formula	space group	functional	best power factor with electrons, as a mean over directions, by a model fitted to full matrix elements [μW/(cm K²)]
BaO<sub>3</sub>	Aea2	a model fitted to full electron-phonon transport (PBEsol, on bands fitted to HSE06's, with spin-orbit coupling)	1.1